Computed values

| formula | symmetry | functional | result |
|---|---|---|---|
| Ti3NbCN2 | Imm2 | r2SCAN | cell volume 159.9 Å³; number of formula units Z 2; volume per atom 11.42 Å³ |
| TiS2 | P21/c | PBEsol | cell volume 206.0 Å³; number of atoms in the cell 12 |
| Ag₃Pt₂La | P6/mmm | r2SCAN | cell volume (6 atoms) 119.4 Å³; volume per atom 19.90 Å³ |
| Al₂PAs | R3m | GFN1-xTB (tight binding) | cell volume (hexagonal axes) 257.4 Å³; number of atoms in the cell 12; volume per atom 21.45 Å³ |